Computed values

With HSE06, we obtain for Ac2NiHfSbAsF4 (space group P3m1) a magnetization M of 0.00 μB/atom.
With HSE06, we obtain for orthorhombic CoMoTiW (space group Imm2) (+1% [010] uniaxial strain, lateral dimensions fixed) a magnetization M of 0.38 μB/atom.
With r²SCAN, we obtain for hexagonal MgN3Nb2 (space group P6_3/mmc) (remark: the magnetic order is undecided) a magnetization M of 0.09 μB/atom.
Calculations on LiScPu2O8 (space group Cmmm) with r²SCAN yield a magnetization M of 0.00 μB/atom.
Calculations on orthorhombic Bi2O6ZnZr (space group Cmc2_1) with r2SCAN+rVV10 yield a magnetization M of 0.00 μB/atom.
Calculations on orthorhombic MoO6Zn3 (space group Pna2_1) with r2SCAN+rVV10 yield a magnetization M of 0.00 μB/atom.
With BEEF-vdW, we obtain for Rb2CuCl4 (space group Cmce) a magnetization M of 0.14 μB/atom.
With r2SCAN+U+rVV10, we obtain for monoclinic Cl6CsFePu (space group C2) a magnetization M of 0.11 μB/atom.
Calculations on trigonal Ga2NiRh3 (space group P-3m1) with HISS yield a magnetization M of 0.33 μB/atom.
With r²SCAN, we obtain for rhombohedral CaF6Os (space group R-3) a magnetization M of 0.00 μB/atom.
With r2SCAN+rVV10, we obtain for monoclinic Cs2PaPuS4 (space group P2/m) a magnetization M of 0.88 μB/atom.
With r²SCAN, we obtain for RuNi3Co2 (space group P3m1) a magnetization M of 1.01 μB/atom.
Calculations on Fr3CeF6 (space group C2/m) with r2SCAN+U yield a magnetization M of 0.10 μB/atom.
Calculations on Cr3C2 (space group Cmcm) with r²SCAN yield a magnetization M of 0.00 μB/atom.
With BLYP, we obtain for tetragonal CoTi5 (space group P4/mmm) (remark: doubtful: the smearing may have much effect on the result) a magnetization M of 0.00 μB/atom.
With r²SCAN, we obtain for triclinic AcO6ReSr2 (space group P-1) a magnetization M of 0.00 μB/atom.
With r²SCAN, we obtain for Zr2Pd3Hg (space group P4mm) a magnetization M of 0.00 μB/atom.
Calculations on trigonal AgP2SmZn (space group P3m1) with HSE06 (remark: 4f moments left out) yield a magnetization M of 0.00 μB/atom.
Calculations on hexagonal CoGa3Ge2La3 (space group P-62m) with r²SCAN yield a magnetization M of 0.07 μB/atom.
With r2SCAN+U, we obtain for orthorhombic F12FeMn3V2 (space group Cmm2) a magnetization M of 0.06 μB/atom.
With HSE06, we obtain for trigonal Pt2S3Tl (space group P-3m1) a magnetization M of 0.00 μB/atom.
Calculations on tetragonal Ir2MgMn (space group P4/mmm) with r²SCAN yield a magnetization M of 0.00 μB/atom.
With r2SCAN+rVV10, we obtain for monoclinic CdCl4Cu (space group C2/c) a magnetization M of 0.00 μB/atom.
Calculations on orthorhombic BiCu2O4 (space group Fddd) with r²SCAN yield a magnetization M of 0.14 μB/atom.